Crystal & Space group & Case & Functional & Remark & Result \\
\hline
alpha-quartz SiO2 & P3221 & interstitial Cu & HSE & the host may rearrange around Cu_i(-1) & metastable trap level Et − Ev (0/-) 5.24 eV; metastable trap depth Ec − Et (0/-) 2.54 eV \\
HfZrO4 & Pc & La on Hf's site next to La on Hf's site, an ordered alloy & PBE0 & the host may rearrange around La_Hf–La_Hf(0); La_Hf–La_Hf can rearrange into a lower defect & metastable trap level Et − Ev (+/0) 0.92 eV \\
HfO2 & Pca21 & Ti on Hf's site next to a vacancy of O & HSE & - & metastable trap level Et − Ev (3-/4-) 5.59 eV; metastable trap depth Ec − Et (3-/4-) 0.49 eV \\
MgO & Fm-3m & Ga on Mg's site next to N on O's site & r²SCAN & - & metastable trap level Et − Ev (0/-) 5.56 eV; metastable trap level Et − Ev (-/2-) 5.58 eV \\
β-gallium oxide & - & S-for-O substitution paired with a Zr-for-Ga substitution & HSE & - & metastable trap level Et − Ev (4+/3+) 0.46 eV; metastable trap depth Ec − Et (4+/3+) 3.72 eV; metastable trap level Et − Ev (3+/2+) 1.80 eV; metastable trap depth Ec − Et (3+/2+) 2.39 eV; metastable trap level Et − Ev (2+/+) 0.79 eV; metastable trap depth Ec − Et (2+/+) 3.40 eV \\
hafnon (hafnium silicate) & - & F-for-O substitution paired with interstitial H & HSE & the host may rearrange around F_O–H_i(-2) & metastable trap level Et − Ev (-/2-) 5.86 eV; metastable trap depth Ec − Et (-/2-) 1.38 eV; metastable trap level Et − Ev (2-/3-) 7.13 eV; metastable trap depth Ec − Et (2-/3-) 0.11 eV \\
cubic diamond (carbon) & - & P on a lattice site paired with S on a lattice site & HSE & - & metastable trap level Et − Ev (+/0) 3.98 eV; metastable trap depth Ec − Et (+/0) 1.32 eV; metastable trap level Et − Ev (0/-) 3.72 eV; metastable trap depth Ec − Et (0/-) 1.59 eV \\
monoclinic zirconia & - & Al-for-Zr substitution paired with interstitial F & HSE & Al_Zr–F_i(0) can rearrange into a lower defect; Al_Zr–F_i can rearrange into a lower defect & metastable trap level Et − Ev (0/-) 2.33 eV; metastable trap depth Ec − Et (0/-) 2.88 eV \\
zinc-blende gallium phosphide & F-43m & Cd-for-Ga substitution paired with the P vacancy & HSE & - & metastable trap level Et − Ev (2+/+) 0.49 eV; metastable trap depth Ec − Et (2+/+) 1.75 eV; metastable trap level Et − Ev (+/0) 0.10 eV; metastable trap depth Ec − Et (+/0) 2.14 eV \\
zinc-blende SiGe & F-43m & vacancy of Ge next to interstitial F, an ordered alloy & HSE & v_Ge–F_i(+1) can rearrange into a lower defect; v_Ge–F_i(0) can rearrange into a lower defect; v_Ge–F_i can rearrange into a lower defect & metastable trap level Et − Ev (+/0) 0.15 eV; metastable trap depth Ec − Et (+/0) 0.94 eV \\
argutite (germanium dioxide) & - & As-for-Ge substitution paired with the Ge vacancy & r²SCAN & the host may rearrange around As_Ge–v_Ge(0); As_Ge–v_Ge can rearrange into a lower defect & metastable trap level Et − Ev (0/-) 0.31 eV \\
wurtzite aluminum nitride & P6_3mc & Li-for-Al substitution paired with an Y-for-Al substitution & r²SCAN & the host may rearrange around Li_Al–Y_Al(+1) & metastable trap level Et − Ev (+/0) 0.15 eV \\
α-Al2O3 & R-3c & Hf on Al's site next to Si on Al's site & r²SCAN & - & metastable trap level Et − Ev (2+/+) 5.20 eV; metastable trap level Et − Ev (+/0) 4.14 eV; metastable trap level Et − Ev (0/-) 6.93 eV; metastable trap level Et − Ev (-/2-) 6.34 eV; metastable trap level Et − Ev (2-/3-) 7.05 eV \\
hexagonal gallium nitride & - & As-for-N substitution paired with a Be-for-Ga substitution & HSE & As_N–Be_Ga can rearrange into a lower defect & metastable trap level Et − Ev (3+/2+) 0.13 eV; metastable trap depth Ec − Et (3+/2+) 3.07 eV \\
bixbyite indium oxide & Ia-3 & oxygen divacancy & r²SCAN & - & metastable trap level Et − Ev (4+/3+) 0.90 eV; metastable trap level Et − Ev (3+/2+) 0.54 eV \\
zircon-type ZrSiO4 & - & P-for-Si substitution & HSE & some electrons of P_Si(-3) may be the host's own & metastable trap level Et − Ev (2-/3-) 5.42 eV; metastable trap depth Ec − Et (2-/3-) 1.04 eV \\
IGZO & P2/m & Hf-for-In substitution paired with the Zn vacancy, compositionally ordered alloy & PBE0 & - & metastable trap level Et − Ev (0/-) 1.25 eV \\
A-type lanthanum oxide & - & La vacancy paired with interstitial H & HSE & the host may rearrange around v_La–H_i(0) & metastable trap level Et − Ev (0/-) 1.98 eV; metastable trap depth Ec − Et (0/-) 3.32 eV \\
ZnTe & F-43m & N on Te's site next to interstitial H & HSE & the host may rearrange around N_Te–H_i(-2) & metastable trap level Et − Ev (-/2-) 1.75 eV; metastable trap depth Ec − Et (-/2-) 0.49 eV \\
4H-silicon carbide & P6_3mc & Si-on-C antisite defect paired with interstitial N & r²SCAN & Si_C–N_i(+3) can rearrange into a lower defect; Si_C–N_i can rearrange into a lower defect & metastable trap level Et − Ev (3+/2+) 0.47 eV \\
calcium fluoride & Fm-3m & La-for-Ca substitution paired with an O-for-F substitution & HSE & the host may rearrange around La_Ca–O_F(-2) & metastable trap level Et − Ev (-/2-) 9.19 eV; metastable trap depth Ec − Et (-/2-) 0.26 eV \\
cubic Y2O3 & Ia-3 & N on O's site next to N on O's site & r²SCAN & - & metastable trap level Et − Ev (+/0) 2.69 eV; metastable trap level Et − Ev (0/-) 2.33 eV; metastable trap level Et − Ev (-/2-) 2.28 eV \\
rutile titanium dioxide & P4_2/mnm & Nb-for-Ti substitution paired with the Ti vacancy & r²SCAN & sensitive to the host's soft mode & metastable trap level Et − Ev (-/2-) 0.52 eV; metastable trap level Et − Ev (2-/3-) -0.46 eV \\
2H-WS2 & P63/mmc & Cl on S's site next to interstitial H & HSE & - & metastable trap level Et − Ev (2+/+) 0.56 eV; metastable trap depth Ec − Et (2+/+) 0.95 eV; metastable trap depth Ec − Et (+/0) 1.29 eV \\